## La<sub>5</sub>MgIr<sub>3</sub>O<sub>16</sub> (space group P-1)
DFT-r2SCAN results
splitting between the top valence band and the next same-spin band: 0.01 eV

## SrMg<sub>2</sub>NiF<sub>8</sub> (space group Cmmm)
r²SCAN+U results
splitting between the top valence band and the next same-spin band: 0.04 eV

## NaAgNpS3 (space group P21/m)
DFT-r2SCAN results
splitting between the top valence band and the next same-spin band: 0.00 eV

## KCr(SeO<sub>4</sub>)<sub>2</sub> (space group C2/m)
DFT-r2SCAN results
splitting between the top valence band and the next same-spin band: 0.09 eV